Calculated properties

We ran DFT-PBEsol on Ni5Ge2Si3 (space group No. 12) and found that its volume of the conventional unit cell is 249.0 Å³ and its number of atoms in the cell is 20. When HfZrBr8 (space group No. 3) is calculated with PET-MAD-S 1.6+D3(BJ) (machine-learned potential), the volume of the conventional unit cell (10 atoms) is 321.2 Å³. We ran DFT-r2SCAN on In4N2PAs (space group Aem2) and found that its volume of the conventional unit cell (Z = 4) is 659.4 Å³ and its volume per atom is 20.61 Å³. We ran DFT-r2SCAN on HfTaMoRu (space group No. 99) and found that its volume of the conventional unit cell (4 atoms) is 67.23 Å³.